Calculated properties

## RbHO (space group Cmc2_1, #36)
mBEEF results
cell volume V (12 atoms): 200.1 Å³

## ordered NiGe0.5Si0.5 (space group P4/mmm, #123)
AM05 results
remark: doubtful: it relaxed to a cell whose proportions differ from the given one's by over 8%
cell volume (4 atoms): 47.75 Å³
volume per atom: 11.94 Å³